Computed values

With GGA-PBEsol, we obtain for Ga2Mg5Bi [I4/mmm] (+0.8% (001) biaxial strain) a volume of 21.6 Å³/atom.

Calculations on ordered MgSe0.75S0.25 [P6_3/mmc] with r2SCAN+rVV10 yield a volume of 23.5 Å³/atom.

Calculations on Sc2MnZnC [P4/mmm] with r²SCAN yield a mean interband ε2 from 800 to 2500 nm of 17.

With r²SCAN, we obtain for La15Ge9O [P6_3mc] a nearest neighbours (La–O) of 2.61 Å and a nearest neighbours (La–Ge) of 3.12 Å.

With r²SCAN, we obtain for Sc5Zr2 [C2/c] a calculated band gap of 0.00 eV.

Calculations on BaLuYTiO6 [Pc] with r²SCAN yield a volume of 13.2 Å³/atom.

With r²SCAN, we obtain for AgAlCl4 [I-4] a bulk modulus of 8 GPa.

With r²SCAN, we obtain for CeIr3 [R-3m] a resistivity times mean free path along worst axis of 24.1 ×10⁻¹⁶ Ω m² and a spin polarisation of current of -12 %.

Calculations on alpha-FeC2O4·2H2O with r2SCAN+U+rVV10 yield a shear modulus of 15.9 GPa, a Young's modulus of 41.3 GPa, a Poisson ratio of 0.30, a density of 2.52 g/cm³, a hydrostatic bulk modulus of 20.2 GPa and a universal anisotropy index of 6.9.

Calculations on Ba2Nb2O7 [C2/m] (uniaxially strained by +3% along [010]) with mBEEF yield an energy relative to the unstrained cell of 1.416 meV/atom and a uniaxial stress, positive in tension of 0.881 GPa.

With SevenNet-l3i5 (machine-learned potential), we obtain for WGe [P2_13] a lowest optical phonon at the zone centre (negative if imaginary) of 49.84 cm⁻¹.

With r²SCAN, we obtain for rock-salt YN [Fm-3m] a density of 5.82 g/cm³, an energy above competing phases of -335 meV/atom and a cohesive energy of 6.42 eV/atom. When it is measured, the density is 5.9 g/cm³ (cubic, theoretical (fully dense) density) and the cohesive energy is 1197 kJ/mol (heats of formation).